First-principles data

1. AlN(000-1) contacted by RhPb2: r²SCAN with HSE06 band edges (remark: this method failed its lab check) electron barrier 3.74 eV, hole barrier 1.87 eV
2. P63/mmc VP(10-10) on Fm-3m Ag(100): r²SCAN+rVV10 work of separation 1.79 J/m², shortest distance across 2.54 Å, contact potential 0.497 eV
3. GeTaN3 (I-4m2): r2SCAN (remark: the magnetic order is undecided) net magnetic moment 0.04 μB per atom
4. Rh2AuSn4 (R-3m): r2SCAN bulk modulus 113 GPa
5. Hf2ZnSb3 (P-4m2): r2SCAN colour CIELAB (L*) 71, colour CIELAB (a*) 5, colour CIELAB (b*) -2, colour CIELAB (C*) 5
6. YMgPd4 (F-43m): r2SCAN permittivity at 633 nm (ε1) -4.8, permittivity at 633 nm (ε2) 20
7. BaZn2Ga2 (P4/nmm): r2SCAN unscreened plasma energy of free electrons 5.38 eV, least unscreened plasma energy over polarisations 4.64 eV, lowest plasmon 11.21 eV, plasmonic quality −ε1/ε2 at 633 nm 0.08, sunlight absorbed by an opaque piece 39 %, daylight through a 10 nm film 27 %
8. anti-Ruddlesden–Popper Ba4As2O, holes: HSE06+SOC highest power factor over relaxation time (300 K) 6.1 ×10¹⁰ W/(m K² s), highest power factor over relaxation time (600 K) 19 ×10¹⁰ W/(m K² s), highest power factor over relaxation time (900 K) 34 ×10¹⁰ W/(m K² s)
9. TaRuRh2 (P4/mmm): r2SCAN states at Fermi level with spin-orbit coupling 0.76 per eV per atom, cohesive energy with spin-orbit coupling 6.54 eV/atom
10. Y4Zr3O12 (P1): r2SCAN (remark: signs depend on the cell's orientation) Pockels coefficient (r61) 0.89 pm/V, Pockels coefficient (r31) 0.70 pm/V, Pockels coefficient (r51) -0.65 pm/V, Pockels coefficient (r33) 0.50 pm/V, Pockels coefficient (r52) -0.48 pm/V, Pockels coefficient (r63) -0.43 pm/V
11. Mg2TiIr3 (Cmmm): r2SCAN mean interband ε2 from 800 to 2500 nm 17
12. La4P3Te (P63/mmc): r²SCAN+rVV10 resistivity times mean free path along worst axis 258 ×10⁻¹⁶ Ω m²
13. (100) ordered Ta0.5Nb0.5Mn surface (P4/mmm), a half-occupied layer of Mn termination above TaNb: r2SCAN tensile surface stress averaged over directions 2.4 N/m
14. calcite-type vanadium(III) borate: r²SCAN+U (remark: without LO-TO splitting) highest zone-center phonon frequency 1214 cm⁻¹
15. (100) Cs2TcBr4I2 surface (I4/mmm), t_film = 11.7 Å: PBEsol density of states within about 0.2 eV of the Fermi level 1.431 states/eV per atom
16. HfV2N3 (Immm), (011) surface: r2SCAN work function 4.17 eV